First-principles data

We ran PET-OMat-S (machine-learned potential) on PuRh3 (R-3m) and found that its cell volume (hexagonal axes, 12 atoms) is 196.8 Å³ and its volume per atom is 16.40 Å³.

We ran DFT (PBE) on cubic Mn$_{3}$Co$_{4}$Sn (#229) and found that its cell volume (Z = 2) is 201.3 Å³ and its volume per atom is 12.58 Å³.

When rhombohedral LiIn$_{2}$NbO$_{6}$ (#146) is calculated with DFT (r2SCAN), the cell volume (hexagonal axes, 30 atoms) is 363.9 Å³.

When cubic ZrGeO$_{4}$ (#216) is calculated with DFT (r2SCAN), the cell volume (24 atoms) is 613.9 Å³.

We ran DFT (r2SCAN) on LiBaB9O15 (R-3c) and found that its cell volume (hexagonal axes, Z = 6) is 1794 Å³.

When triclinic HfS$_{2}$BrCl (#1) is calculated with HSE06+D3, the cell volume is 254.5 Å³ and the number of formula units Z is 2.

We ran DFT (r2SCAN) on monoclinic Y$_{6}$Sb$_{5}$Se (#12) and found that its cell volume (Z = 2) is 694.6 Å³ and its volume per atom is 28.94 Å³.

When Bi2Se2S (R3m) is calculated with DFT (LDA), the cell volume (hexagonal axes, Z = 3) is 392.1 Å³.

When MgTaGe (P4/nmm) is calculated with r²SCAN+SOC, the cell volume (Z = 2) is 111.4 Å³.

When monoclinic In$_{2}$S$_{2}$Se (#5) is calculated with SCAN, the cell volume is 466.5 Å³, the number of formula units Z is 4 and the volume per atom is 23.33 Å³.

We ran DFT (r2SCAN) on Ta4Pb (P4/nmm) and found that its cell volume (Z = 2) is 206.7 Å³.

When clinopyroxene MgGeO3 (C2/c) is calculated with DFT (LDA), the cell volume (Z = 8) is 427.6 Å³.